DFT results

tetragonal La2ScMgO in P4/mmm by r2SCAN -> E_above_hull 20 meV atom⁻¹, cohesive energy Ec 4.61 eV/atom, N(EF) 0.99 per eV per atom, band-structure Sommerfeld coefficient γ_band 11.70 mJ/(mol K²), crystal density 4.95 g cm⁻³
tetragonal ScSi2NbO8 in I-4m2 by PBEsol -> wavenumber of the lowest-lying optical phonon at the Brillouin zone centre (negative if imaginary) 130.3 1/cm, mean high-frequency relative permittivity 4.700, average linear CTE at room temperature 3.135 ppm/K, Grüneisen constant γ at room temperature 0.781, Cp at room temperature 200.4 J/(mol K), entropy at 298.15 K 166.4 J/(mol K)
orthorhombic W6Mo2Cr in Fmmm by r2SCAN -> E_above_hull 71 meV atom⁻¹, cohesive energy Ec 6.88 eV/atom, N(EF) 0.46 per eV per atom, band-structure Sommerfeld coefficient γ_band 9.72 mJ/(mol K²), crystal density 16.13 g cm⁻³, E_form (SOC) 0.074 eV/atom
In2Se5 in I4/m by PET-OMAD-S (machine-learned potential) -> wavenumber of the lowest-lying optical phonon at the Brillouin zone centre (negative if imaginary) 52.11 1/cm, average linear CTE at room temperature 10.87 ppm/K, linear thermal expansion coefficient perpendicular to the c axis at room temperature -4.290 ppm/K, linear thermal expansion coefficient parallel to the c axis at room temperature 41.19 ppm/K, Grüneisen constant γ at room temperature 0.443, Cp at room temperature 168.84 J/(mol K)
monoclinic MnP2S6 in C2 by r2SCAN+rVV10 -> constant-volume heat capacity (Cv, 50 K) 36.9 J/(mol K), constant-volume heat capacity (Cv, 100 K) 95.4 J/(mol K), constant-volume heat capacity (Cv, 200 K) 160.2 J/(mol K), constant-volume heat capacity (Cv, 298 K) 188.1 J/(mol K), constant-volume heat capacity (Cv, 600 K) 214.2 J/(mol K), constant-volume heat capacity (Cv, 1000 K) 220.5 J/(mol K)
Ta0.6Nb0.33Zr0.07Ox glass by r2SCAN+rVV10 (remark: a learned potential made the glass) -> S_vib(300 K) 2.41 k_B per atom, E_ZPE 71.6 meV atom⁻¹
La2Pd2Cu in C2/m by r2SCAN -> E_above_hull 38 meV atom⁻¹, cohesive energy Ec 4.64 eV/atom, N(EF) 0.60 per eV per atom, band-structure Sommerfeld coefficient γ_band 7.10 mJ/(mol K²), crystal density 7.89 g cm⁻³
ZrTi3 in Cmcm by PBEsol+DMFT -> Sommerfeld coefficient 11.444 mJ/(mol K²)
tetragonal NbSiSe in P4/nmm by r2SCAN+rVV10 -> E_above_hull 29 meV atom⁻¹, cohesive energy Ec 5.53 eV/atom, N(EF) 0.38 per eV per atom, band-structure Sommerfeld coefficient γ_band 2.70 mJ/(mol K²), crystal density 6.00 g cm⁻³
Ru in R-3m, (0001) surface, 4.3 Å film by PBEsol+DMFT -> Sommerfeld coefficient 3.130 mJ/(mol K²)
hexagonal titanium carbide (TiC) in P-6m2 by PBEsol+DMFT -> Sommerfeld coefficient 0.678 mJ/(mol K²); vs observed: TiC (B1 (NaCl type), Fm-3m): Sommerfeld coefficient = 0.51 mJ/(mol K²)
cubic LaIn3 in Pm-3m by r2SCAN -> superconducting gap parameter Δ 0.21 meV, superconducting gap spread 30 %, London penetration depth λL 42 nm, ξ 510 nm, electronic heat capacity coefficient renormalised by electron-phonon coupling 8.7 mJ/(K² mol of formula units), spin-summed density of states at the Fermi energy 0.58 per eV per atom; vs observed: Sommerfeld coefficient = 6.28 mJ/(mol K²) (AuCu3 type)
orthorhombic TiGeSi in Cmcm by r2SCAN -> vib. entropy (50 K) 3.3 J/(mol K), vib. entropy (100 K) 16.5 J/(mol K), vib. entropy (200 K) 48.6 J/(mol K), vib. entropy (298 K) 73.8 J/(mol K), vib. entropy (600 K) 122.7 J/(mol K), vib. entropy (1000 K) 160.2 J/(mol K)
monoclinic LaBiS3 in P21/m by r2SCAN+rVV10 -> constant-volume heat capacity (Cv, 50 K) 40.5 J/(mol K), constant-volume heat capacity (Cv, 100 K) 81.0 J/(mol K), constant-volume heat capacity (Cv, 200 K) 110.0 J/(mol K), constant-volume heat capacity (Cv, 298 K) 117.5 J/(mol K), constant-volume heat capacity (Cv, 600 K) 123.0 J/(mol K), constant-volume heat capacity (Cv, 1000 K) 124.0 J/(mol K)
tetragonal MgHf3Ru2 in P4/mmm by r2SCAN -> E_above_hull 98 meV atom⁻¹, cohesive energy Ec 6.05 eV/atom, N(EF) 0.24 per eV per atom, band-structure Sommerfeld coefficient γ_band 3.36 mJ/(mol K²), crystal density 11.64 g cm⁻³, E_form (SOC) -0.489 eV/atom
orthorhombic LiCoN in Pmn21, biaxially strained by +4.5% in the (010) plane, cell otherwise fixed by PBEsol+DMFT -> Sommerfeld coefficient 8.121 mJ/(mol K²)